First-principles data

With r²SCAN, we obtain for Al₃Ca (space group #166) a conventional cell volume (hexagonal axes, Z = 9) of 731.5 Å³. Calculations on InN (space group #223) with r²SCAN yield a conventional cell volume (Z = 6) of 229.3 Å³. Calculations on GeIn₆Sr₂ (space group #164) with MS-PBEl yield a conventional cell volume of 251.6 Å³ and a number of formula units Z of 1. Calculations on Sn6Ge (space group R-3) with r²SCAN yield a conventional cell volume (hexagonal axes, 42 atoms) of 1401 Å³. Calculations on KS₂Sb (space group #164) with LDA yield a conventional cell volume of 98.40 Å³ and a number of atoms in the cell of 4. With r²SCAN, we obtain for FeMn₁₁Ni₂Pd₂Pt₄ (space group #107) (remark: doubtful: it relaxed to a cell whose proportions differ from the given one's by over 8%) a conventional cell volume (40 atoms) of 575.2 Å³. With r²SCAN, we obtain for Ga₂O₅Zn₂ (space group #160) a conventional cell volume (hexagonal axes) of 293.9 Å³ and a number of atoms in the cell of 27. With LDA, we obtain for AlAsGaInSb₂ (space group #9) a conventional cell volume of 663.1 Å³ and a number of atoms in the cell of 24. Calculations on HfO₈Zr₃ (space group #115) with MACE-MPA-0 (machine-learned potential) yield a conventional cell volume of 139.8 Å³ and a number of formula units Z of 1. Calculations on Cu3Au-type Pt₃Sc with SCAN yield a conventional cell volume (Z = 1) of 61.28 Å³. With GGA-PBEsol, we obtain for YNi3 (space group Pm-3m) a conventional cell volume (Z = 1) of 54.61 Å³. Calculations on CGeSn₁₄ (space group #216) with PET-OMAD-S (machine-learned potential) yield a conventional cell volume (64 atoms) of 1985 Å³ and a volume per atom of 31.02 Å³. With r2SCAN+rVV10, we obtain for Pb₄S₂Te₃Zn (space group #160) a conventional cell volume (hexagonal axes, 30 atoms) of 1094 Å³. Calculations on ScNiSi (space group P-62m) with rev-vdW-DF2 yield a conventional cell volume (9 atoms) of 130.6 Å³. Calculations on HfS₈TiZr₂ (space group #3) with rev-vdW-DF2 yield a conventional cell volume of 256.6 Å³ and a number of formula units Z of 1. Calculations on Al4P3N (space group P-43m) with PET-MAD-S 1.6 (machine-learned potential) yield a conventional cell volume of 139.6 Å³, a number of formula units Z of 1 and a volume per atom of 17.45 Å³. Calculations on KPtS₄V (space group #136) with r2SCAN+rVV10 yield a conventional cell volume (28 atoms) of 711.5 Å³. Calculations on GeHfO₄ (space group #141) with SevenNet-l3i5 (machine-learned potential) yield a conventional cell volume (24 atoms) of 283.8 Å³. With r²SCAN, we obtain for O₆PbV₂ (space group #12) a conventional cell volume of 518.8 Å³, a number of atoms in the cell of 36 and a volume per atom of 14.41 Å³. With PBE+D3(BJ), we obtain for AgAl (space group #123) a conventional cell volume (2 atoms) of 32.36 Å³. Calculations on AsNbO₅ (space group #129) with GGA-PBE yield a conventional cell volume of 190.0 Å³ and a number of atoms in the cell of 14. Calculations on AlCoMn (space group #129) with HSE12 (remark: doubtful: it relaxed to a cell whose proportions differ from the given one's by over 8%) yield a conventional cell volume (Z = 2) of 88.82 Å³. With PBE+D3(BJ), we obtain for In3AlGa2P3As3 (space group P31m) a conventional cell volume of 292.3 Å³ and a number of atoms in the cell of 12. With rigid-ion Morse (force field), we obtain for ordered Sn₀.₅Si₀.₅O₂ (space group #51) a conventional cell volume (12 atoms) of 268.7 Å³ and a volume per atom of 22.39 Å³. With CHGNet 0.3.0 (machine-learned potential), we obtain for RuNi2Cu2 (space group C2/m) a conventional cell volume of 119.2 Å³ and a number of atoms in the cell of 10. With PET-OMat-S (machine-learned potential), we obtain for HfSnS4 (space group I-4) a conventional cell volume of 375.9 Å³ and a number of formula units Z of 2. Calculations on BaHfS₃ (space group #62) with GGA-PBEsol yield a conventional cell volume (20 atoms) of 480.5 Å³ and a volume per atom of 24.02 Å³. Calculations on K2BaSiSe4 (space group I-42m) with r²SCAN yield a conventional cell volume of 537.9 Å³, a number of formula units Z of 2 and a volume per atom of 33.62 Å³. Calculations on C₁₈H₁₂CuKN₂O₂ (space group #2) with r2SCAN+rVV10 yield a conventional cell volume (72 atoms) of 729.4 Å³ and a volume per atom of 10.13 Å³. With MACE-MPA-0 (machine-learned potential), we obtain for CdEuInPd (space group #216) a conventional cell volume (16 atoms) of 378.3 Å³. Calculations on Mg2Mn3O8 (space group P63mc) with HISS (remark: doubtful: the cells may differ in a second way, such as a distortion that only some of them made, so their differences needn't come from the stated change) yield a conventional cell volume of 259.7 Å³, a number of formula units Z of 2 and a volume per atom of 9.989 Å³. Calculations on C₂Co₃Hf (space group #191) with revPBE yield a conventional cell volume (Z = 1) of 60.16 Å³.